PET-OMat-S (machine-learned potential) gives Hf₂Ni [I4/mcm] a formation energy of -0.33 eV/atom.